DFT results

When interstitial F (Fᵢ) in Rb₂NaAl₆F₂₁ (C2, #5) is calculated with r2SCAN with HSE06 band edges (remark: By its imaginary polar vibration the perfect crystal would distort at 0 K, and these numbers are for the undistorted form), the zero phonon line (electron capture at charge 0) is 5.07 eV, the relaxation energy (electron capture at charge 0) is 2.05 eV, the emission peak if radiative (electron capture at charge 0) is 3.02 eV and the emission width at 300 K (electron capture at charge 0) is 0.91 eV.